Calculated properties

compound; symmetry; case; functional; remark; result
Ba4 In1 Zn2; R-3m; -; DFT (r2SCAN); -; atomic volume 40.6 A^3/atom
Ag1 Ba8 Pt2 Rh1; P2/m; -; DFT (r2SCAN); -; "electric field gradient Vzz at Rh -1.02 ×10²¹ V/m²; electric field gradient Vzz at Ag 5.03 ×10²¹ V/m²; Ag-site field-gradient asymmetry parameter 0.29"
Al6 As5 Sb1; C222; -; GAM; -; "theoretical width of the largest electronic gap close to EF 1.440 eV; theoretical gap between the highest occupied and lowest unoccupied levels 1.440 eV"
Gd1 In1 Te2; R-3m; -; r2SCAN+rVV10; -; atomic volume 33.7 A^3/atom
Ga1 Ni2 V1; Fm-3m; -; DFT (r2SCAN); -; "N_3d(EF) of Ni in states/(eV·Ni atom) 0.63; N_3d(EF) of V in states/(eV·V atom) 1.30; N_4s(EF) of Ga in states/(eV·Ga atom) 0.013; N_4p(EF) of Ga in states/(eV·Ga atom) 0.19"
Al2 Bi6 Ca5; Pbam; -; r2SCAN+rVV10; -; "Al 3p orbital occupancy per atom 2.1; Bi 6s orbital occupancy per atom 1.8; EF-referenced center of mass of the occupied Bi 6s partial DOS -10.69 eV; Bi 6p orbital occupancy per atom 4.2; EF-referenced center of mass of the occupied Bi 6p partial DOS -2.04 eV"
Ga1 Pt1 Th1; P-62m; -; DFT (r2SCAN); -; bulk resistivity at room temperature 44.0 uOhm cm
rhombohedral Al4C3; R-3m; -; r2SCAN + SOC; -; "relaxation-time-normalized electrical conductivity of the undoped crystal parallel to the a axis at 900 K 0.00076 ×10¹⁸ per Ω m s; undoped conductivity σ along lattice vector c divided by scattering time τ at 900 K 7.6e-05 ×10¹⁸ per Ω m s"
Pm1 Rb3 S6 Sm2; C2/m; -; r2SCAN+rVV10; 4f levels left out; "ΔE_hull 0.0 meV/atom; mass density 4.37 g cm⁻³"
Pt1 S2; R-3m; at 300 K; r2SCAN+rVV10; -; "frequency at which the normalised accumulated lattice thermal conductivity reaches 50% 91 cm⁻¹; frequency at which the normalised accumulated lattice thermal conductivity reaches 90% 138 cm⁻¹"
C6H12O4·H2O; C2; -; r2SCAN+rVV10; -; "C 2p orbital occupancy per atom 2.7; occupied C 2p band center relative to the valence band maximum -4.61 eV; H 1s orbital occupancy per atom 0.6; occupied H 1s band center relative to the valence band maximum -5.14 eV; O 2p orbital occupancy per atom 4.8; occupied O 2p band center relative to the valence band maximum -3.61 eV"
Hf3Cu2Zn9; Immm; -; DFT (r2SCAN); -; "volume-normalised absorption cross-section of a small spherical particle in water over 400–700 nm 19 μm²/μm³; volume-normalised absorption cross-section of a small spherical particle in water over 700–1350 nm 5.3 μm²/μm³"